[r²SCAN+rVV10] monoclinic AuCoSb6 (space group C2/m, #12): μ0M = 0.037 T, spin polarisation at the Fermi level = 12 %
[r2SCAN meta-GGA] orthorhombic AuSr2 (space group Cmc21, #36): CIELAB lightness L* = 85, a* = -3, colour coordinate b* = 8, chroma (C*ab) = 9
[r2SCAN meta-GGA] TiCr2 (space group Fd-3m), Sc substituting for Ti, 1 in 8: unit-cell edge length a = 6.852 angstrom, average nearest-neighbor distance at the 16-coordinate dopant site = 2.893 angstrom, change in average atomic volume = 1.277 %
[r2SCAN meta-GGA] hexagonal Al5Co2 (space group P63/mmc, #194), neutral vacancy on the cobalt sublattice, Co-rich chemical potential, lattice site 2c, frac. coords. [1/3, 2/3, 0.25]: unrelaxed defect formation energy = 1.60 eV, ΔM_net = 0.0 μB
[r²SCAN+U] orthorhombic NpMnO4 (space group Cmmm, #65): O 2p orbital occupancy per atom = 4.7, occupied O 2p band center relative to the Fermi level = -3.76 eV
[r2SCAN meta-GGA] tetragonal Co4Ta5P4 (space group I4/m, #87): EFG Vzz (Co) = -2.45 ×10²¹ V/m², asymmetry parameter of the electric field gradient at Co = 0.65, magnitude of the Co quadrupole coupling constant = 24.9 MHz, highest zero-field quadrupole resonance frequency of the Co nuclei = 5.10 MHz, EFG Vzz (P) = -1.86 ×10²¹ V/m², asymmetry parameter of the electric field gradient at P = 0.63
[r2SCAN meta-GGA] SrLaRh2In4 (space group Amm2): mean imaginary dielectric constant ε₂ due to interband transitions at wavelengths of 800 to 2500 nm = 29
[r2SCAN meta-GGA] monoclinic FeY2C2 (space group C2/m, #12): elastic stiffness C11 = 198 GPa, elastic stiffness C12 = 55.1 GPa, elastic stiffness C13 = 36.2 GPa, elastic stiffness C22 = 256 GPa, elastic stiffness C23 = 43.5 GPa, elastic stiffness C33 = 195 GPa
[PET-MAD-S 1.6 (machine-learned potential)] monoclinic Mg2BaSi2O7 (space group C2/c, #15), (001)-plane biaxial strain: +1.5%: strain energy Es = 1.565 meV atom⁻¹, average of the two in-plane principal stresses (tension taken as positive) = 1.233 GPa
[r2SCAN meta-GGA] cubic Pd2Eu (space group Fd-3m, #227): bulk modulus = 103 GPa
[r²SCAN+rVV10] Na3HoCl6 (space group P21/c): largest phonon frequency in the Brillouin zone = 301 cm-1, highest LO phonon frequency at Γ = 301 cm-1, arithmetic mean of the phonon frequencies = 144 cm-1, Debye temperature from the mean phonon frequency = 277 K, largest phonon band gap = 0 cm-1, zero-point vibrational energy (ZPVE) = 26.8 meV atom⁻¹
[HSE06 hybrid DFT] diamond (C), interstitial hydrogen paired with beryllium at a substitutional site: binding energy for (Be_C–H_i)^{0} from Be_C^{1-} + H_i^{1+} (positive means attraction) = 3.74 eV, binding energy for (Be_C–H_i)^{1-} from Be_C^{1-} + H_i^{0} (positive means attraction) = 4.50 eV
[r2SCAN meta-GGA] Hf3C2 (space group R-3m): interband part of Im ε(ω) at a photon energy of 3 eV = 13, interband part of Im ε(ω) at a photon energy of 5 eV = 7.7
[r²SCAN+rVV10] tetragonal BeCd3Te4 (space group I-42m, #121), self-trapped electron (remark: no self-trapped carrier was found): stabilisation energy of the self-trapped state = 0.00 eV
[r2SCAN meta-GGA] hexagonal Rh3Sc7 (space group P63mc, #186): partial DOS of Sc 3d states at EF per eV and Sc atom = 0.70, partial DOS of Rh 4d states at EF per eV and Rh atom = 0.13
[r2SCAN meta-GGA] hexagonal Ni5Th3 (space group P-62m, #189): resistivity–mean free path product along the worst axis = 22.4 ×10⁻¹⁶ Ω m²
[PBEsol+DMFT at 600 K with a fixed double counting] trigonal CuPd3Ni2 (space group P-3m1, #164), double counting: fixed, bands: pbesol, kelvin: 600: proportion of states on the magnetic ions at the poorer edge of the DMFT band gap, defined as 0 if the gap is absent or set by a broad band = 0.00 %
[HSE06 + SOC] trigonal Sr3SeS2 (space group P-3m1, #164), holes: thermoelectric power at 300 K and a carrier density of 1e+18 cm⁻³ = 470 uV/K, thermoelectric power at 300 K and a carrier density of 1e+19 cm⁻³ = 280 uV/K, thermoelectric power at 300 K and a carrier density of 1e+20 cm⁻³ = 132 uV/K, thermoelectric power at 300 K and a carrier density of 1e+21 cm⁻³ = 41 uV/K
[r2SCAN meta-GGA] SrCoIn6 (space group P4/mmm): plasma frequency = 3.46 eV, Fermi velocity vF (rms) = 5.48 ×10⁵ m/s, lowest plasma frequency ωp = 3.41 eV, largest principal value of ωp = 3.55 eV
[r²SCAN+rVV10 shifted to the HSE06 gap] C7H11N3O (space group P21/m): index of refraction along b at a wavelength of 589 nm = 1.51, refractive index at 589 nm normal to the bc plane = 1.65, n (E ∥ c, λ = 589 nm) = 1.82
[r2SCAN meta-GGA] orthorhombic Zn6Co6Mg (space group Immm, #71): Co 3d orbital occupancy per atom = 7.9, occupied Co 3d band center relative to the Fermi level = -2.41 eV, Zn 3d orbital occupancy per atom = 10, occupied Zn 3d band center relative to the Fermi level = -7.44 eV
[r²SCAN+rVV10] hexagonal Pt2B(0001) on cubic Cu3Au(111): W_sep = 3.73 J m⁻², minimum atom–atom distance between film and substrate = 2.59 angstrom
[r2SCAN meta-GGA] orthorhombic AgRhCa3 (space group Fmmm, #69): resistivity–mean free path product along the worst axis = 25.4 ×10⁻¹⁶ Ω m²
[r2SCAN meta-GGA] LaCuAl (space group C2/m): mean Bader charge on lanthanum atoms = 1.23 e, mean Bader charge on copper atoms = -1.40 e, mean Bader charge on aluminum atoms = 0.16 e